Simulation summary

At the r²SCAN+rVV10 level, BiGeTe₃ (space group P2₁/m) shows a mean Bader charge (Bi) of 0.73 e, a mean Bader charge (Ge) of 0.41 e and a mean Bader charge (Te) of -0.38 e.
At the HSE06 + spin-orbit coupling level, the InP/In₀.₄₃₇₅Al₀.₅Ga₀.₀₆₂₅As heterojunction, (001) orientation, at the in-plane lattice constant of InP shows an electron barrier from the first layer into the second of 0.217 eV, a hole barrier from the first layer into the second of -0.206 eV, a calculated first layer's gap of 1.384 eV and a calculated second layer's gap of 1.396 eV.
At the DFT-r2SCAN level, CoTiS₂ (space group Pnma) shows a states at the Fermi level of 0.22 per eV per atom.
According to DFT-r2SCAN, CaPtAgAl₅ (space group Imm2) has a colour CIELAB (L*) of 81, a colour CIELAB (a*) of -3, a colour CIELAB (b*) of -3 and a colour CIELAB (C*) of 4.
At the DFT-r2SCAN level, Ge and U on each other's sites in AuCu3-type UGe3 (space group Pm-3m) (charge: 0) shows an energy to exchange two nearby atoms of 4.07 eV.
According to DFT-r2SCAN, W₂Co₃Rh₃ (space group Amm2) has a states at Fermi level with spin-orbit coupling of 0.69 per eV per atom and a cohesive energy with spin-orbit coupling of 5.67 eV/atom.
According to DFT-r2SCAN, Sn diffusing interstitially in GaAs (gallium monoarsenide) (q = +2) has a migration barrier (in all three dimensions) of 1.25 eV.
According to DFT-r2SCAN, Ca₂MgPd₃ (space group R3̄m) has a width of hyperbolic range of 0.00 eV and a mean interband ε2 from 800 to 2500 nm of 36.
At the DFT-r2SCAN level, PdAu₄Zn₃ (space group I4/mmm) shows a mean interband ε2 from 800 to 2500 nm of 34.
At the r²SCAN+U level, K₂FeP₂O₇ (101) (space group P4̄2₁m) (a half layer of O termination above K, a half layer of O and PO, from the bulk band edges) shows a surface electron affinity of 1.5 eV.
At the DFT-r2SCAN level, ScHfZr₄Si₄ (space group P4/m) shows a states at the Fermi level per eV per atom of its element (Sc 3d) of 0.94, a states at the Fermi level per eV per atom of its element (Hf 5d) of 0.92, a states at the Fermi level per eV per atom of its element (Zr 4d) of 0.80 and a states at the Fermi level per eV per atom of its element (Si 3p) of 0.088.
According to DFT-HSE06, SrGa2As2 (space group P2/m) has a calculated least direct gap of 0.83 eV and a calculated band gap with spin-orbit coupling of 0.82 eV.